Cs3Bi2Br9 perovskite; PBEsol; cell volume (14 atoms) 531.8 Å³
LaLi5F8 (I-4m2, No. 119); HSE06; volume of the unit cell (28 atoms) 311.6 Å³
K2FeO3 (Cmcm, No. 63); r²SCAN+U; unit cell volume (Z = 4) 366.0 Å³
Co2PdPt (P4/mmm, No. 123); PBEsol; volume of the unit cell (Z = 1) 51.26 Å³; volume per atom 12.81 Å³
CaPb2Te3 (I4/mmm, No. 139); r2SCAN; conventional cell volume 411.3 Å³; number of atoms in the cell 12
ScTa5Nb3 (Imm2, No. 44); PET-OMAD-S (machine-learned potential); cell volume (18 atoms) 324.3 Å³; volume per atom 18.02 Å³
Sr2Au (Fm-3m, No. 225); WC; cell volume 419.0 Å³; number of formula units Z 4
Sr2AuBi (Fm-3m); PET-MAD-S 1.6+D3(BJ) (machine-learned potential); unit cell volume (Z = 4) 494.4 Å³; volume per atom 30.90 Å³
NaBr3 (P-1); PET-OMAD-S (machine-learned potential); unit cell volume (Z = 2) 266.2 Å³; volume per atom 33.28 Å³
Cd2Zn3Se2Te3 (R3m); HSE06; conventional cell volume (hexagonal axes) 869.8 Å³; number of formula units Z 3; volume per atom 28.99 Å³
CuAu-ordered InGaSb2; PBE; unit-cell volume (4 atoms) 132.5 Å³
CsHoF4 (P4/mmm, No. 123); r²SCAN+rVV10; cell volume 128.2 Å³; number of atoms in the cell 6
NiCu6 (R-3); HISS; conventional cell volume (hexagonal axes) 244.6 Å³; number of formula units Z 3
Cu8In6Sn6Bi3Sb (Pm, No. 6); MACE-MPA-0 (machine-learned potential); cell volume 566.3 Å³; number of formula units Z 1; volume per atom 23.60 Å³
cubic perovskite NaMoO3; PBE; cell volume V (Z = 1) 59.10 Å³; volume per atom 11.82 Å³
NbRh (P2/m, No. 10); r²SCAN+D3(BJ); unit cell volume 92.66 Å³; number of formula units Z 3; volume per atom 15.44 Å³